Calculated properties

FrNiAlF6 (Imma, no. 74) (calculated at 600 K) was studied in r2SCAN+U, where its frequency below which heat is carried (50%) equals 117 cm-1 and its frequency below which heat is carried (90%) equals 501 cm-1.
Within HSE06+D3, C4Cl4S3 (P-1, no. 2) (ε_biax = -0.75% in the (001) plane) is found to have a longest distance from Cl to its first shell of neighbours of 2.034 Å and a strain normal to the (001) plane of 0.411 %.
Within r2SCAN, Y3Mg4Ag (P4/mmm, no. 123) is found to have a width of hyperbolic range of 0.00 eV and a mean interband ε2 from 800 to 2500 nm of 38.
Na2RhF5 (Cmcm, no. 63) was studied in HSE06, where its calculated least direct gap equals 2.97 eV and its calculated band gap with spin-orbit coupling equals 2.85 eV.
LaHSe2 (P21/m, no. 11) was studied in r2SCAN, where its electron effective mass equals 1.53 m_e.
Within r2SCAN, La6YMg2 (Fmmm, no. 69) is found to have a magnetic moment of 0.16 μB/atom.
Within r2SCAN+rVV10, hexagonal delafossite YCuO2 (ε_biax = -0.5% in the (0001) plane) is found to have an energy relative to the unstrained cell of 0.481 meV/atom and a mean in-plane stress, positive in tension of -1.023 GPa.
Within r2SCAN, Mn3FeAl4 (P4/mmm, no. 123) is found to have a density of states within about 0.4 eV of the Fermi level of 0.645 states/eV per atom, a spin polarisation near the Fermi level of -33.37 % and a largest spin moment on one atom of 2.678 μB.
Within HSE06, Cu4SiO6 (I-42d, no. 122) is found to have a mean altermagnetic splitting in HSE06 of 0.183 eV.
Cs2PdO2 (Cmc21) was studied in MACE-MPA-0 (machine-learned potential), where its lowest optical phonon at the zone centre (negative if imaginary) equals 10.93 cm⁻¹.
Within HSE06, Mo4Cr4Mn4Si23 (C2, no. 5) is found to have a calculated least direct gap of 0.95 eV and a calculated band gap with spin-orbit coupling of 0.89 eV.
Within r2SCAN, Rh3Zn2Ge (P-3m1, no. 164) is found to have a resistivity times mean free path along worst axis of 31.0 ×10⁻¹⁶ Ω m².
(H5O2)2(SeO4) (P-421c, no. 114) was studied in r2SCAN+rVV10 shifted to the HSE06 gap, where its refractive index at 589 nm (across c) equals 1.54 and its refractive index at 589 nm (along c) equals 1.49.
NiCu3 (I4/mmm, no. 139) was studied in r2SCAN, where its absorption of a small sphere in water (400 to 700 nm) equals 19 μm²/μm³ and its absorption of a small sphere in water (700 to 1350 nm) equals 3.9 μm²/μm³.
Within r2SCAN+rVV10 shifted to the HSE06 gap, C16H16O2S (P-1, no. 2) is found to have an onset of direct absorption at 1 per μm of 3.49 eV, a calculated onset above band gap of 0.06 eV, an onset of direct absorption at 10 per μm of 3.50 eV, a direct absorption at 589 nm of 0.00 per μm and an efficiency of an ideal solar cell 0.5 μm thick by direct absorption of 1.2 %.
Within PBEsol, europium manganite (Pnma, no. 62) is found to have an elastic constant C33 of 269 GPa, an elastic constant C44 of 90.8 GPa and an elastic constant C66 of 93.7 GPa.
Sc2S (P4/nmm) was studied in PBEsol, where its volume equals 20.0 Å³/atom.
Within r2SCAN+rVV10 with HSE06 band edges, a missing mercury atom in Hg2CdS3 (Cc, no. 9) (4a (0, 0.25, 0.5)) (remark: further charges may be stable) is found to have a transition level above valence band (+4/+2) of 0.17 eV, a transition level below conduction band (+4/+2) of 0.78 eV, a transition level above valence band (+2/0) of 0.35 eV, a transition level below conduction band (+2/0) of 0.60 eV, a transition level above valence band (0/-2) of 0.63 eV and a transition level below conduction band (0/-2) of 0.32 eV.
Ti6O (P-31m) was studied in r2SCAN, where its electrons per atom (filled shells, Ti 3d) equals 2.9, its band centre from the Fermi level (filled shells, Ti 3d) equals -1.36 eV, its electrons per atom (filled shells, O 2p) equals 4.9 and its band centre from the Fermi level (filled shells, O 2p) equals -7.47 eV.
Ba3Ag2PuO9 (P-3m1, no. 164) was studied in r2SCAN, where its field gradient Vzz (Ag) equals -1.67 ×10²¹ V/m² and its field gradient's asymmetry (Ag) equals 0.14.
Within r2SCAN+U, CeH2CP2O6 (C2/m, no. 12) (calculated at 600 K) is found to have a median speed (heat carriers) of 2.9 km/s and a median lifetime (heat carriers) of 5.5 ps.
K3Nb3O6(BO3)2 (P31m, no. 157) was studied in HSE06, where its calculated band gap equals 3.92 eV.
ordered SnS0.25Se0.25Te0.5 (R3m, no. 160) (ε_biax = +3.6% in the (11-20) plane) was studied in r2SCAN, where its lattice constant a equals 4.430 Å, its lattice constant c equals 45.11 Å, its density equals 5.626 g/cm³ and its strain normal to the (11-20) plane equals -2.009 %.
Zn3(AsO4)2 (P21/c) (at 300 K) was studied in r2SCAN, where its cubic forces at classical thermal displacements percent of harmonic equals 15, its four phonon percent of heat carrying phonons scattering equals 21 and its tunnelling percent of conductivity equals 36.
Within r2SCAN+rVV10, melt-quenched amorphous Si0.9Mg0.1O1.9 (remark: a learned potential made the glass; this method failed its lab check; its conductivities tend to be low) is found to have a Allen-Feldman thermal conductivity (600 K) of 1.19 W/(m K).
Within r2SCAN, Ru4RhAl5 (P4/mmm) (remark: metallic, and in good metals electrons carry most of the heat) is found to have an electronic thermal conductivity by Wiedemann Franz at 300 K of 81 W/(m K), a bulk over shear modulus of 1.87, a longitudinal sound speed of 6.85 km/s, a transverse sound speed of 3.83 km/s, a mean sound speed of 4.26 km/s, a Debye temperature of 537 K and a minimum lattice thermal conductivity of 1.4 W/(m K).
Within rigid-ion Morse (force field), Mg3NiO4 (Pm-3m, no. 221) (uniaxial strain ∥ [110]: +3%, transverse dimensions constant) is found to have a highest zone-centre vibration of the computed cell of 675.9 cm⁻¹, an energy relative to the unstrained cell of 7.778 meV/atom and a uniaxial stress, positive in tension of 8.490 GPa.
Rh4Pt3Zn (C2/m, no. 12) was studied in r2SCAN, where its resistivity times mean free path along worst axis equals 10.1 ×10⁻¹⁶ Ω m².
BaV8O16 (P-1, no. 2) was studied in HSE06, where its density equals 4.61 g/cm³ and its energy above competing phases equals 13 meV/atom.
Within r2SCAN with HSE06 band edges, gallium-site cobalt in BaGa2Ge2O8 (P21/c, no. 14) (on the 4e position, fractional coordinates 0.43, 0.08, 0.73) (remark: further charges may be stable) is found to have a transition level above valence band (+1/0) of 1.76 eV, a transition level below conduction band (+1/0) of 3.56 eV, a transition level above valence band (0/-1) of 3.57 eV and a transition level below conduction band (0/-1) of 1.75 eV.
V2Al5 (P4/mbm) was studied in r2SCAN, where its electrons per atom (filled shells, V 3d) equals 4.0, its band centre from the Fermi level (filled shells, V 3d) equals -1.80 eV, its electrons per atom (filled shells, Al 3p) equals 2.2 and its band centre from the Fermi level (filled shells, Al 3p) equals -3.47 eV.
Within HSE06, K2Np(PO4)2 (P-3, no. 147) is found to have a calculated least direct gap of 4.05 eV.